Simulation summary

Compound; Symmetry; Method; Remark; Highest zone-center phonon [cm-1]
BeZnTe2; I-42d; PET-MAD-S 1.6+D3(BJ) (machine-learned potential); without LO-TO splitting; 463
Ba4GeI4; C2/m; r²SCAN+rVV10; without LO-TO splitting; 143